With r2SCAN with HSE06 band edges, we obtain for the amorphous HfSiO4–crystalline Ru interface, interfacial oxygen 4.5 nm⁻² (remark: a learned potential made the glass; doubtful) a Schottky barrier height for holes of 3.405 eV. Calculations on largely disordered LaW on amorphous Al2O3 with 4.5 O/nm² between them with r2SCAN with HSE06 band edges (remark: a learned potential made the glass; doubtful) yield a Schottky barrier height for holes of 5.416 eV. With r2SCAN with HSE06 band edges, we obtain for largely disordered BaY on amorphous HfO2 with 7 O/nm² between them (remark: a learned potential made the glass; doubtful) a Schottky barrier height for holes of 4.62 eV. With r2SCAN with HSE06 band edges, we obtain for Mo on amorphous HfO2 (remark: a learned potential made the glass; doubtful) a Schottky barrier height for holes of 3.884 eV. With r2SCAN with HSE06 band edges, we obtain for the amorphous Al2O3–largely disordered Au3Cr interface, interfacial oxygen 7 nm⁻² (remark: a learned potential made the glass; doubtful) a Schottky barrier height for holes of 2.431 eV. With r2SCAN with HSE06 band edges, we obtain for the amorphous HfSiO4–crystalline Mo3TaN4 interface (remark: a learned potential made the glass; doubtful) a Schottky barrier height for holes of 4.933 eV. Calculations on single-layer Bi2Se3 supported on Cu (100) with r2SCAN+rVV10 with HSE06 band edges (remark: the sheet didn't stay whole; this method failed a lab check: a barrier's change between two contacts, against spectra) yield a Schottky barrier height for holes of 1.609 eV. With r2SCAN with HSE06 band edges, we obtain for crystalline NbOs on amorphous HfO2 with 4.5 O/nm² between them (remark: a learned potential made the glass; doubtful) a Schottky barrier height for holes of 3.704 eV. Calculations on the amorphous ZrO2–crystalline Al3W interface, interfacial oxygen 4.5 nm⁻² with r2SCAN with HSE06 band edges (remark: a learned potential made the glass; doubtful) yield a Schottky barrier height for holes of 4.211 eV. With r2SCAN with HSE06 band edges, we obtain for the amorphous HfO2–largely disordered Zr3Pt interface, interfacial oxygen 2 nm⁻² (remark: a learned potential made the glass; doubtful) a Schottky barrier height for holes of 4.369 eV. Calculations on an amorphous B0.5Ga0.5O1.09N0.27/4H-SiC gate stack with r2SCAN with hybrid band edges (remark: a learned potential made the glass) yield a VBO (barrier for holes from the semiconductor into the insulator) of 1.923 eV. Calculations on an amorphous Ti0.6Mg0.4O1.6/GaN gate stack with r2SCAN with hybrid band edges (remark: a learned potential made the glass) yield a VBO (barrier for holes from the semiconductor into the insulator) of 1.111 eV. Calculations on the amorphous HfO2–crystalline Au3Pd interface, interfacial oxygen 7 nm⁻² with r2SCAN with HSE06 band edges (remark: a learned potential made the glass; doubtful) yield a Schottky barrier height for holes of 1.216 eV. With r2SCAN+rVV10 with HSE06 band edges, we obtain for PdSi (011) on Bi2Se3 (0001) (remark: this method failed a lab check: a barrier's change between two metals on one substrate) a Schottky barrier height for holes of 1.05 eV. Calculations on an amorphous Nd0.9Hf0.1O1.55/GaN gate stack with r2SCAN with hybrid band edges (remark: a learned potential made the glass; 4f levels left out) yield a VBO (barrier for holes from the semiconductor into the insulator) of 0.306 eV. Calculations on crystalline Nb3TiN4 on amorphous HfSiO4 with r2SCAN with HSE06 band edges (remark: a learned potential made the glass; doubtful) yield a Schottky barrier height for holes of 4.677 eV.